Simulation summary

We ran HSE12 on intermetallic YPd3Au4(1 0 0) (I4/mmm) (6.1 Å thick film) and found that its work function is 4.6 eV.